When Ba2AlGeP (P21/m) (at 600 K) is calculated with r2SCAN+rVV10, the phonon thermal conductivity in the a direction inside one 100 nm grain is 0.52 W/mK, the lattice thermal conductivity along the b axis within a single 100 nm grain is 1.5 W/mK and the κ_L along c in a single 100 nm grain is 0.57 W/mK.

When TaNbO5 (Cc) (at 300 K) is calculated with r²SCAN, the phonon thermal conductivity in the a direction inside one 100 nm grain is 2.9 W/mK, the lattice thermal conductivity along the b axis within a single 100 nm grain is 2.2 W/mK and the κ_L along c in a single 100 nm grain is 1.8 W/mK.

We ran r²SCAN on SrSbO2Cl (No. 63) (at a temperature of 600 K) and found that its phonon thermal conductivity in the a direction inside one 100 nm grain is 1.6 W/mK, its lattice thermal conductivity along the b axis within a single 100 nm grain is 0.70 W/mK and its κ_L along c in a single 100 nm grain is 3.8 W/mK.

We ran r²SCAN on Zr2Ni2AlBi (No. 122) (at a temperature of 600 K) and found that its phonon thermal conductivity in the a direction inside one 100 nm grain is 3.2 W/mK, its lattice thermal conductivity along the b axis within a single 100 nm grain is 3.2 W/mK and its κ_L along c in a single 100 nm grain is 2.5 W/mK.